[rev-vdW-DF2] Pb4Sn3S5Se2 (Cm): calculated energy separation between the highest filled and lowest empty states = 0.000 eV
[HISS] Ga8P3As5 (P2), neutral As interstitial, 32-atom cell: calculated energy separation between the highest filled and lowest empty states = 0.713 eV, total magnetic moment per cell = 1 μB, maximum site-projected spin moment = 0.180 μB
[GGA-PBEsol] CoBaSO (P21/m, No. 11), substitutional lanthanum on the barium site, substituted fraction x = 1/8: calculated energy separation between the highest filled and lowest empty states = 0.000 eV